Computed values

We ran r²SCAN on scheelite-type ZrSiO4 and found that its volume of the conventional unit cell is 236.5 Å³ and its number of formula units Z is 4. We ran r2SCAN+rVV10 on Li2SnSiS4 (#121) and found that its unit cell volume is 313.6 Å³ and its number of formula units Z is 2. When HfTi3Rh4As4 (P-43m) is calculated with PET-OMAD-S (machine-learned potential), the volume of the unit cell is 203.0 Å³, the number of formula units Z is 1 and the volume per atom is 16.92 Å³. We ran r²SCAN on Ho2Tl3 (#83) and found that its conventional cell volume is 264.6 Å³, its number of atoms in the cell is 10 and its volume per atom is 26.46 Å³. We ran GGA-PBE on fluorite-type CoSi2 and found that its volume of the unit cell is 153.9 Å³ and its number of formula units Z is 4. We ran BLYP on Mg3Zr (#65) and found that its unit-cell volume (Z = 2) is 184.0 Å³ and its volume per atom is 23.01 Å³. We ran HSE on CuZn3Ni36O40 (P-1) and found that its unit cell volume is 732.8 Å³ and its number of formula units Z is 1. We ran MACE-MPA-0 (machine-learned potential) on TiGe2TaO6 (#123) and found that its cell volume is 126.9 Å³, its number of atoms in the cell is 10 and its volume per atom is 12.69 Å³.